| compound | symmetry | case | method | result |
|---|---|---|---|---|
| tetragonal YSc2Al2 | P4/mbm, tetragonal | - | DFT (r2SCAN) | modulus of rigidity (G) 48.3 GPa; Young's modulus 115 GPa; Poisson's ratio ν 0.19; volumetric mass density 3.40 g/cm³; bulk modulus under hydrostatic loading 60.5 GPa; universal anisotropy index A^U 0.50 |
| cubic LiPdGa2 | Fm-3m, cubic | - | DFT (r2SCAN) | elastic constant C11 114 GPa; elastic constant C12 94.7 GPa; elastic constant C44 70.7 GPa |
| monoclinic Zn3CdHg2Se4Te2 | Cm, monoclinic | - | DFT (PBEsol) | atomic volume 27.2 Å^3/atom |
| Mg8Au3Bi2 | Cmmm | - | DFT (r2SCAN) | EFG Vzz (Bi) 26.2 ×10²¹ V/m²; (Vxx − Vyy)/Vzz at the Bi site 0.05; absolute value of eQV_zz/h at the bismuth nucleus 267 MHz; Bi NQR frequency ν_NQR (highest line) 44.6 MHz |
| rhombohedral Pt3Zn4 | R-3m, rhombohedral | - | DFT (r2SCAN) | hyperbolic bandwidth 0.00 eV; mean imaginary part of the interband dielectric function from 800 to 2500 nm 38 |
| orthorhombic La6CuAg5 | Cmmm, orthorhombic | - | DFT (r2SCAN) | optical absorption per unit volume of a small spherical particle in water between 400 and 700 nm 27 μm²/μm³; optical absorption per unit volume of a small spherical particle in water between 700 and 1350 nm 7.6 μm²/μm³ |
| Nb2CH | R-3m | spin-orbit: if heavy | linear response in r²SCAN | total EPC strength 0.51 |
| monoclinic Cs3CaF7 | Cm, monoclinic | - | hybrid DFT (HSE06) | calculated direct band gap 2.90 eV |
| monoclinic LiBaBiSe3 | P2_1/m, monoclinic | - | r²SCAN+rVV10 shifted to the HSE06 gap | long-wavelength limit of the optical refractive index n∞ 2.85; ε_inf 8.11; refractive index at a wavelength of 589 nm 3.28; zero-frequency electronic birefringence Δn(0) 0.140; birefringence at 589 nm 0.189; threshold energy for direct absorption of 1 per micrometer 2.34 eV |
| monoclinic RbAlTi3O8 | Cm, monoclinic | - | hybrid DFT (HSE06) | calculated direct band gap 4.28 eV |
| trigonal HgBS | P-3m1, trigonal | - | r²SCAN+rVV10 | spin polarization of the current (negative for minority spin) 0.00 %; rms electron velocity at the Fermi level 7.30 10⁵ m/s; smallest principal value of the plasma frequency tensor 0.04 eV; resistivity–MFP product 40.8 10⁻¹⁶ Ω m²; minimum ρλ over the transport axes 27.2 10⁻¹⁶ Ω m²; plasma energy along the a direction 3.92 eV |
| C10H16O5 | P1 | - | r²SCAN+rVV10 | electron density-of-states effective mass 1.5 m0; conduction band effective density of states Nc at room temperature 4.6e+19 cm⁻³; energy separation between the two lowest conduction bands 1.08 eV; mh 7.7 m0; DOS effective mass m*_DOS (holes) 9.2 m0; effective DOS Nv (T = 300 K) 7e+20 cm⁻³ |
| Rb4Ca3Cl10 | I4/mmm | - | r²SCAN+rVV10 | in-plane (ab) electron effective mass 0.45 m0; electron m* (∥ c) 0.52 m0 |
| NH4MnAs3S6 | R3 | - | r²SCAN and PBEsol+U | elastic constant C11 56.8 GPa; elastic constant C12 18.5 GPa; elastic constant C13 8.9 GPa; elastic constant C33 26.4 GPa; elastic constant C44 7.9 GPa; elastic constant C14 1.8 GPa |
| ScNb2O6 | P21/c | - | DFT (r2SCAN) | volumetric mass density 5.08 g/cm³; energy relative to competing phases 45 meV/atom; atomization energy per atom 6.88 eV/atom; total DOS at the Fermi energy 0.33 per eV per atom |
| orthorhombic Ti3GeO8 | C222, orthorhombic | evaluated at temperature T = 300 K | DFT (r2SCAN) | percentage ratio of third-order to harmonic forces under classical thermal sampling 14; four-phonon percentage of the total scattering rate of heat-carrying phonons 6; percentage contribution of tunneling to thermal conductivity 7 |
| orthorhombic C3H10ClNO3 | P2_12_12_1, orthorhombic | - | r²SCAN+rVV10 shifted to the HSE06 gap | index of refraction for a-polarized light (589 nm) 1.53; refractive index nb at 589 nm 1.57; refractive index n in the crystallographic c direction at λ = 589 nm 1.52 |
| kotoite-type Mg3(BO3)2 | - | V_O defect, Wyckoff site 8h, x = 0.2, y = 0.7, z = 0.36 | r²SCAN with HSE06 band edges | zero-phonon energy for electron capture at a centre of charge +1 3.67 eV; structural relaxation energy after a defect of charge +1 captures an electron 2.44 eV; mean phonon energy ħω for electron capture at q = +1 60 meV; lower bound on the Huang–Rhys factor S for electron capture in charge state +1 40.8; classical ΔEb for nonradiative electron capture at charge +1 0.16 eV; emission peak energy for radiative electron capture in charge state +1 1.23 eV |
| Th3P4-type La3Te4 | - | (100) slab, top layer half a plane of Te, then La and, on the other side, top layer half a plane of Te, then 2 La | r²SCAN+rVV10 | mean surface excess energy per unit area 0.68 J/m^2; mean direction-averaged surface stress (tensile positive) 0.5 N/m |
| trigonal TlCaUBr6 | P-31c, trigonal | - | hybrid DFT (HSE06) | calculated direct band gap 3.03 eV |
| orthorhombic Sr3P4 | Fdd2, orthorhombic | evaluated at temperature T = 300 K | r²SCAN+rVV10 | frequency ω at which the normalized cumulative κL reaches 50% 45 cm-1; frequency ω at which the normalized cumulative κL reaches 90% 94 cm-1 |
| rhombohedral CsBiIn2Br6 | R3, rhombohedral | - | r²SCAN+rVV10 | distance between the nearest bismuth and bromine atoms 2.82 Å; distance between the nearest indium and bromine atoms 3.06 Å; distance between the nearest cesium and bromine atoms 3.62 Å |
| hexagonal CaAgP | P-62m, hexagonal | V_P defect, 1a position with (x, y, z) = (0, 0, 0) | hybrid DFT (HSE06) | ε(0/+1) − Ev 0.15 eV; Ec − ε(0/+1) 0.00 eV |
| tetragonal Ba2PtAu3Sb4 | P-4m2, tetragonal | - | r²SCAN+rVV10 | average Bader volume per Ba atom 26.4 Å³; average Bader volume per Pt atom 25.7 Å³; average Bader volume per Au atom 25.9 Å³; average Bader volume per Sb atom 25.4 Å³ |